{"compound": "YB3O6", "space_group": "P2_1/c", "method": "r2SCAN+rVV10", "total magnetic moment [μB/formula unit]": 0.00}